First-principles data

[r2SCAN] MnNb2Ru (Fm-3m): plasma frequency = 4.08 eV, rms Fermi velocity = 3.47 ×10⁵ m/s, resistivity times mean free path = 11.1 ×10⁻¹⁶ Ω m²
[r2SCAN] Ba5Al (C2/m): plasma frequency = 2.01 eV, rms Fermi velocity = 3.19 ×10⁵ m/s, resistivity times mean free path = 40.6 ×10⁻¹⁶ Ω m², lowest plasma frequency = 1.52 eV, highest plasma frequency = 2.54 eV, resistivity times mean free path along best axis = 26.5 ×10⁻¹⁶ Ω m²
[r2SCAN] Al4GeSr2Zn3 (P-4m2): plasma frequency = 4.16 eV, rms Fermi velocity = 6.81 ×10⁵ m/s, resistivity times mean free path = 20.9 ×10⁻¹⁶ Ω m², lowest plasma frequency = 3.05 eV, highest plasma frequency = 4.61 eV, resistivity times mean free path along best axis = 17.7 ×10⁻¹⁶ Ω m²
[r2SCAN] Pd9InBi2 (P4/mmm): plasma frequency = 2.78 eV, rms Fermi velocity = 3.97 ×10⁵ m/s, resistivity times mean free path = 27.8 ×10⁻¹⁶ Ω m², lowest plasma frequency = 2.17 eV, highest plasma frequency = 3.04 eV, resistivity times mean free path along best axis = 23.2 ×10⁻¹⁶ Ω m²
[r2SCAN] B2CoIrSc (I-4m2): plasma frequency = 5.17 eV, rms Fermi velocity = 5.66 ×10⁵ m/s, resistivity times mean free path = 10.9 ×10⁻¹⁶ Ω m², lowest plasma frequency = 4.50 eV, highest plasma frequency = 6.29 eV, resistivity times mean free path along best axis = 7.72 ×10⁻¹⁶ Ω m²
[r2SCAN] LaPt2ScSn2 (P-3m1): plasma frequency = 3.97 eV, rms Fermi velocity = 6.59 ×10⁵ m/s, resistivity times mean free path = 21.8 ×10⁻¹⁶ Ω m², lowest plasma frequency = 3.57 eV, highest plasma frequency = 4.15 eV, resistivity times mean free path along best axis = 21.3 ×10⁻¹⁶ Ω m²
[r2SCAN+rVV10] NbSe5 (Cmcm): plasma frequency = 3.33 eV, rms Fermi velocity = 6.78 ×10⁵ m/s, resistivity times mean free path = 31.0 ×10⁻¹⁶ Ω m², lowest plasma frequency = 0.82 eV, highest plasma frequency = 4.29 eV, resistivity times mean free path along best axis = 20.5 ×10⁻¹⁶ Ω m²
[r2SCAN] Al2Si2Y (P-3m1): plasma frequency = 4.78 eV, rms Fermi velocity = 7.66 ×10⁵ m/s, resistivity times mean free path = 17.6 ×10⁻¹⁶ Ω m², lowest plasma frequency = 1.68 eV, highest plasma frequency = 5.73 eV, resistivity times mean free path along best axis = 12.4 ×10⁻¹⁶ Ω m²